DFT results

Calculations on orthorhombic Mg5MoRh6 (space group Immm, #71) with r2SCAN yield a shear modulus of elasticity of 73.2 GPa, a Young's modulus of 188 GPa, a lateral contraction ratio ν of 0.28, a mass density of 7.83 g/cm3, a bulk modulus of 143 GPa and an A^U of 0.13.
Calculations on orthorhombic lithium orthotantalate (Li3TaO4) (space group Pmn21, #31) with r2SCAN yield a shear modulus of elasticity of 31.0 GPa, a Young's modulus of 80.0 GPa, a lateral contraction ratio ν of 0.29, a mass density of 4.94 g/cm3, a bulk modulus of 60.2 GPa and an A^U of 1.1.
With r2SCAN, we obtain for Sc2RhCuGa4 (space group Amm2) a shear modulus of elasticity of 60.5 GPa, a Young's modulus of 155 GPa, a lateral contraction ratio ν of 0.28, a mass density of 6.87 g/cm3, a bulk modulus of 117 GPa and an A^U of 0.68.
Calculations on hexagonal GdCd3 (space group P63/mmc, #194) with r2SCAN yield a shear modulus of elasticity of 18 GPa and a Young's modulus of 48 GPa.
Calculations on tetragonal Mg2Ir5BeB2 (space group P4/mbm, #127) with r2SCAN yield a shear modulus of elasticity of 115 GPa, a Young's modulus of 297 GPa, a lateral contraction ratio ν of 0.29, a mass density of 14.1 g/cm3, a bulk modulus of 239 GPa and an A^U of 0.29.
Calculations on NiAs-type niobium monosulfide (space group P63/mmc, #194) with r2SCAN yield a shear modulus of elasticity of 104 GPa and a Young's modulus of 263 GPa.
Calculations on tetragonal V5RuGe2 (space group P-4m2, #115) with r2SCAN yield a shear modulus of elasticity of 122 GPa, a Young's modulus of 308 GPa, a lateral contraction ratio ν of 0.26, a mass density of 7.90 g/cm3, a bulk modulus of 217 GPa and an A^U of 0.11.
Calculations on hexagonal GdCuO2 (space group P63/mmc, #194) with r2SCAN yield a shear modulus of elasticity of 32.2 GPa, a Young's modulus of 88.9 GPa, a lateral contraction ratio ν of 0.38, a mass density of 6.56 g/cm3, a bulk modulus of 120 GPa and an A^U of 3.8.
Calculations on monoclinic Li6Zr2O7 (space group C2/c, #15) with r2SCAN yield a shear modulus of elasticity of 71.2 GPa, a Young's modulus of 178 GPa, a lateral contraction ratio ν of 0.25, a mass density of 3.57 g/cm3, a bulk modulus of 117 GPa and an A^U of 0.08.
With r2SCAN+U, we obtain for FeGaF6 (space group R-3) a shear modulus of elasticity of 43.9 GPa, a Young's modulus of 92.2 GPa, a lateral contraction ratio ν of 0.05, a mass density of 4.12 g/cm3, a bulk modulus of 27.9 GPa and an A^U of 3.0.
Calculations on orthorhombic TmNiC2 (space group Amm2, #38) with r2SCAN yield a shear modulus of elasticity of 110 GPa, a Young's modulus of 273 GPa, a lateral contraction ratio ν of 0.24, a mass density of 9.03 g/cm3, a bulk modulus of 167 GPa and an A^U of 0.44.
Calculations on tetragonal LaYCo2Si2 (space group P4mm, #99) with r2SCAN yield a shear modulus of elasticity of 44.3 GPa, a Young's modulus of 110 GPa, a lateral contraction ratio ν of 0.24, a mass density of 5.89 g/cm3, a bulk modulus of 65.9 GPa and an A^U of 1.9.
Calculations on orthorhombic ErMoB4 (space group Pbam, #55) with r2SCAN yield a shear modulus of elasticity of 202 GPa, a Young's modulus of 467 GPa, a lateral contraction ratio ν of 0.16, a mass density of 8.15 g/cm3, a bulk modulus of 226 GPa and an A^U of 0.05.
Calculations on tetragonal Y2MgPd4Ge3 (space group P-4m2, #115) with r2SCAN yield a shear modulus of elasticity of 29.7 GPa, a Young's modulus of 82.0 GPa, a lateral contraction ratio ν of 0.38, a mass density of 7.57 g/cm3, a bulk modulus of 114 GPa and an A^U of 0.59.
Calculations on Y3Ni7Al2 (space group R-3m) with r2SCAN yield a shear modulus of elasticity of 62.6 GPa, a Young's modulus of 162 GPa, a lateral contraction ratio ν of 0.29, a mass density of 6.80 g/cm3, a bulk modulus of 131 GPa and an A^U of 0.22.
Calculations on monoclinic La4Sn2P (space group C2/m, #12) with r2SCAN yield a shear modulus of elasticity of 29.0 GPa, a Young's modulus of 73.3 GPa, a lateral contraction ratio ν of 0.26, a mass density of 6.13 g/cm3, a bulk modulus of 48.6 GPa and an A^U of 0.79.